Simulation summary

* InGa6P5As2 in R3m: HSE06 cell volume V (hexagonal axes) 917.0 Å³, number of atoms in the cell 42